Simulation summary

C20H20F6O4PS8 (P-1) | r²SCAN+rVV10 | interband ε2 (3 eV) 2.1 | interband ε2 (5 eV) 2.3
Co1 Ga1 Zn1 (Pmmm, orthorhombic) | r²SCAN | interband ε2 (3 eV) 10 | interband ε2 (5 eV) 10
Ga1 Mg1 Ni1 Pt1 (I-4m2, tetragonal) | r²SCAN | interband ε2 (3 eV) 14 | interband ε2 (5 eV) 9.0
Ir3 Zn7 (C2/m, monoclinic) | r²SCAN | interband ε2 (0.5 eV) 64 | interband ε2 (0.75 eV) 39 | interband ε2 (1 eV) 33 | interband ε2 (1.25 eV) 27 | interband ε2 (1.5 eV) 24 | interband ε2 (2 eV) 15
Ag3 In3 Zr2 (Pmmm, orthorhombic) | r²SCAN | interband ε2 (3 eV) 15 | interband ε2 (5 eV) 11
Ag1 B1 Pd1 Pt2 (P4/mmm, tetragonal) | r²SCAN | interband ε2 (3 eV) 8.3 | interband ε2 (5 eV) 4.8
La5Si3C (P63/mcm) | r²SCAN | interband ε2 (3 eV) 13 | interband ε2 (5 eV) 9.4
CaAgAu2Ga2 (P-3m1) | r²SCAN | interband ε2 (3 eV) 8.5 | interband ε2 (5 eV) 5.5
As1 Co1 Li1 (P4/nmm, tetragonal) | r²SCAN | interband ε2 (3 eV) 7.1 | interband ε2 (5 eV) 7.0
Au2 Mg3 Pd3 (Pmmm, orthorhombic) | r²SCAN | interband ε2 (3 eV) 8.4 | interband ε2 (5 eV) 4.9
Si2 Zr1 (Pnma, orthorhombic) | r²SCAN | interband ε2 (3 eV) 19 | interband ε2 (5 eV) 14
Hf2 P1 Zn1 (P21/m, monoclinic) | r²SCAN | interband ε2 (3 eV) 14 | interband ε2 (5 eV) 10
Mn3 W4 (P6/mmm, hexagonal) | r²SCAN | interband ε2 (0.5 eV) 103 | interband ε2 (0.75 eV) 71 | interband ε2 (1 eV) 63 | interband ε2 (1.25 eV) 54 | interband ε2 (1.5 eV) 39 | interband ε2 (2 eV) 29
Ca2 Ge2 Rh1 (C2/m, monoclinic) | r²SCAN | interband ε2 (0.5 eV) 25 | interband ε2 (0.75 eV) 31 | interband ε2 (1 eV) 17 | interband ε2 (1.25 eV) 14 | interband ε2 (1.5 eV) 15 | interband ε2 (2 eV) 15
TaNi9Si2 (P4/mmm) | r²SCAN | interband ε2 (3 eV) 16 | interband ε2 (5 eV) 8.4
SrPd2Al2 (P4/nmm) | r²SCAN | interband ε2 (0.5 eV) 104 | interband ε2 (0.75 eV) 60 | interband ε2 (1 eV) 36 | interband ε2 (1.25 eV) 25 | interband ε2 (1.5 eV) 17 | interband ε2 (2 eV) 11
SrIrCu2 (R3m) | r²SCAN | interband ε2 (3 eV) 9.1 | interband ε2 (5 eV) 4.6
Al7 Ca2 Ga1 (P4mm, tetragonal) | r²SCAN | interband ε2 (3 eV) 27 | interband ε2 (5 eV) 4.2
Hf3ZrCo (Cmmm) | r²SCAN | interband ε2 (3 eV) 15 | interband ε2 (5 eV) 8.7
Ag4 La1 (I4/mmm, tetragonal) | r²SCAN | interband ε2 (3 eV) 5.1 | interband ε2 (5 eV) 7.8
Mg2 Pt1 Sc1 (Cmcm, orthorhombic) | r²SCAN | interband ε2 (3 eV) 8.4 | interband ε2 (5 eV) 8.1
Cu4 Ga1 Ge1 (Imma, orthorhombic) | r²SCAN | interband ε2 (3 eV) 16 | interband ε2 (5 eV) 7.5
Ir1 Sn4 Sr2 Zn3 (P-4m2, tetragonal) | r²SCAN | interband ε2 (3 eV) 11 | interband ε2 (5 eV) 6.9
Cu2 Pd1 Pt3 (Fddd, orthorhombic) | r²SCAN | interband ε2 (3 eV) 12 | interband ε2 (5 eV) 5.0